Calculated properties

crystal  symmetry  method  result
tetragonal Cu2Fr3Br7  I4/mmm  r2SCAN+rVV10  ε2 at 0.5 eV excluding the intraband (Drude) term 9.2; ε2 at 0.75 eV excluding the intraband (Drude) term 7.0; ε2 at 1 eV excluding the intraband (Drude) term 6.8; ε2 at 1.25 eV excluding the intraband (Drude) term 2.8; ε2 at 1.5 eV excluding the intraband (Drude) term 1.8; ε2 at 2 eV excluding the intraband (Drude) term 0.80
orthorhombic NiScSi3  Cmmm  DFT-r2SCAN  ε2 at 0.5 eV excluding the intraband (Drude) term 35; ε2 at 0.75 eV excluding the intraband (Drude) term 23; ε2 at 1 eV excluding the intraband (Drude) term 18; ε2 at 1.25 eV excluding the intraband (Drude) term 20; ε2 at 1.5 eV excluding the intraband (Drude) term 20; ε2 at 2 eV excluding the intraband (Drude) term 21
hexagonal PdGdP  P63/mmc  DFT-r2SCAN  ε2 at 3 eV excluding the intraband (Drude) term 11; ε2 at 5 eV excluding the intraband (Drude) term 7.8
hexagonal Pt3Pd2Y  P6/mmm  DFT-r2SCAN  ε2 at 3 eV excluding the intraband (Drude) term 12; ε2 at 5 eV excluding the intraband (Drude) term 5.9
hexagonal HfYB4  P6/mmm  DFT-r2SCAN  ε2 at 0.5 eV excluding the intraband (Drude) term 17; ε2 at 0.75 eV excluding the intraband (Drude) term 5.8; ε2 at 1 eV excluding the intraband (Drude) term 2.0; ε2 at 1.25 eV excluding the intraband (Drude) term 2.3; ε2 at 1.5 eV excluding the intraband (Drude) term 4.0; ε2 at 2 eV excluding the intraband (Drude) term 9.0
orthorhombic PtV12Si3  Pmmm  DFT-r2SCAN  ε2 at 0.5 eV excluding the intraband (Drude) term 115; ε2 at 0.75 eV excluding the intraband (Drude) term 65; ε2 at 1 eV excluding the intraband (Drude) term 56; ε2 at 1.25 eV excluding the intraband (Drude) term 48; ε2 at 1.5 eV excluding the intraband (Drude) term 46; ε2 at 2 eV excluding the intraband (Drude) term 33
tetragonal Al2AuPt9  P4/mmm  DFT-r2SCAN  ε2 at 0.5 eV excluding the intraband (Drude) term 94; ε2 at 0.75 eV excluding the intraband (Drude) term 61; ε2 at 1 eV excluding the intraband (Drude) term 38; ε2 at 1.25 eV excluding the intraband (Drude) term 30; ε2 at 1.5 eV excluding the intraband (Drude) term 30; ε2 at 2 eV excluding the intraband (Drude) term 31
orthorhombic Ga9Ni2Sc3  Immm  DFT-r2SCAN  ε2 at 3 eV excluding the intraband (Drude) term 18; ε2 at 5 eV excluding the intraband (Drude) term 11
rhombohedral ZnIrZr6  R-3  DFT-r2SCAN  ε2 at 0.5 eV excluding the intraband (Drude) term 95; ε2 at 0.75 eV excluding the intraband (Drude) term 68; ε2 at 1 eV excluding the intraband (Drude) term 47; ε2 at 1.25 eV excluding the intraband (Drude) term 38; ε2 at 1.5 eV excluding the intraband (Drude) term 34; ε2 at 2 eV excluding the intraband (Drude) term 26
tetragonal Sn3Ni12Ti  P4/mmm  DFT-r2SCAN  ε2 at 3 eV excluding the intraband (Drude) term 12; ε2 at 5 eV excluding the intraband (Drude) term 7.8
tetragonal Pt6FeV  P4/mmm  DFT-r2SCAN  ε2 at 3 eV excluding the intraband (Drude) term 22; ε2 at 5 eV excluding the intraband (Drude) term 6.0
IrPd3Al4  P4/mmm  DFT-r2SCAN  ε2 at 3 eV excluding the intraband (Drude) term 8.0; ε2 at 5 eV excluding the intraband (Drude) term 6.2
Pt12Zn3Ga  P4/mmm  DFT-r2SCAN  ε2 at 0.5 eV excluding the intraband (Drude) term 61; ε2 at 0.75 eV excluding the intraband (Drude) term 39; ε2 at 1 eV excluding the intraband (Drude) term 36; ε2 at 1.25 eV excluding the intraband (Drude) term 32; ε2 at 1.5 eV excluding the intraband (Drude) term 29; ε2 at 2 eV excluding the intraband (Drude) term 32
TiVB3  Cmcm  DFT-r2SCAN  ε2 at 0.5 eV excluding the intraband (Drude) term 70; ε2 at 0.75 eV excluding the intraband (Drude) term 52; ε2 at 1 eV excluding the intraband (Drude) term 39; ε2 at 1.25 eV excluding the intraband (Drude) term 32; ε2 at 1.5 eV excluding the intraband (Drude) term 28; ε2 at 2 eV excluding the intraband (Drude) term 22
Cu2Te2Se5  C2/m  r2SCAN+rVV10  ε2 at 0.5 eV excluding the intraband (Drude) term 27; ε2 at 0.75 eV excluding the intraband (Drude) term 21; ε2 at 1 eV excluding the intraband (Drude) term 22; ε2 at 1.25 eV excluding the intraband (Drude) term 18; ε2 at 1.5 eV excluding the intraband (Drude) term 20; ε2 at 2 eV excluding the intraband (Drude) term 24
hexagonal InSc4C2As  P-6m2  DFT-r2SCAN  ε2 at 0.5 eV excluding the intraband (Drude) term 4.5; ε2 at 0.75 eV excluding the intraband (Drude) term 9.2; ε2 at 1 eV excluding the intraband (Drude) term 19; ε2 at 1.25 eV excluding the intraband (Drude) term 17; ε2 at 1.5 eV excluding the intraband (Drude) term 15; ε2 at 2 eV excluding the intraband (Drude) term 13